crystal & space group & theory & net magnetic moment μ [μ_B/atom] \\
\hline
Ta$_{2}$NiBe$_{16}$ & No. 160 & r2SCAN & 0.00 \\